First-principles data

Compound; Space group; Method; Remark; Total magnetization per formula unit [μ_B]
Pt₅SiSb; P4/mmm; r2SCAN meta-GGA; -; 0.00
ZrPdSn; Pnma; r2SCAN meta-GGA; -; 0.00
RhSb₇Te₁₆F₄₈; P1; r2SCAN+rVV10; -; 0.00
Sr₆BiFe(BO₃)₆; R-3; r2SCAN meta-GGA; the magnetic order is undecided; 5.00
IrCo₂Al₂Ga; I4/mmm; DFT-LDA; -; 0.03
NaGeBO₄; R3c; r2SCAN+rVV10; -; 0.00
Sc₃Se; Cmcm; r2SCAN meta-GGA; the magnetic order is undecided; 0.00
Zr2CuGa5; I4/mmm; r2SCAN meta-GGA; -; 0.00